Calculated properties

When CsCl-type LuAu is calculated with vdW-DF-cx, the unit-cell volume is 42.10 Å³, the number of formula units Z is 1 and the volume per atom is 21.05 Å³.

When LaCuOSe (lanthanum copper oxyselenide) (space group P4/nmm) is calculated with r²SCAN, the conventional cell volume (8 atoms) is 145.1 Å³.

When SrCuP (space group P-6m2) is calculated with PBEsol, the unit cell volume (Z = 1) is 60.42 Å³ and the volume per atom is 20.14 Å³.

We ran r²SCAN on ZnAl₂Te₄ (zinc aluminum telluride) (space group I4̄) and found that its unit cell volume is 434.8 Å³, its number of atoms in the cell is 14 and its volume per atom is 31.06 Å³.